## GeSiO4 in P2
SevenNet-0+D3(BJ) (machine-learned potential) results
cell volume (18 atoms): 236.9 Å³

## rhombohedral Ga4AlN5 in R3m, No. 160
DFT (PBEsol) results
conventional cell volume (hexagonal axes, 30 atoms): 335.9 Å³

## Mg2SiO4 in Fd-3m
DFT (PBEsol) results
cell volume V: 526.9 Å³
number of formula units Z: 8

## orthorhombic Mn2Pd8As in Immm, No. 71
r2SCAN meta-GGA results
unit cell volume (Z = 2): 339.2 Å³

## hexagonal Sc5Sb3 in P63/mcm, No. 193
r2SCAN meta-GGA results
unit cell volume (Z = 2): 365.9 Å³
volume per atom: 22.87 Å³

## monoclinic Cd3SbCl3 in Pm, No. 6
HSE06 hybrid DFT results
unit-cell volume: 251.2 Å³
number of atoms in the cell: 7

## tetragonal Y4Co2Pt2BC in I4/mmm, No. 139
GAM results
cell volume (20 atoms): 368.7 Å³

## tetragonal Sr2ZrNbO6 in P4/mmm, No. 123
DFT (PBE) results
volume of the unit cell (10 atoms): 139.8 Å³
volume per atom: 13.98 Å³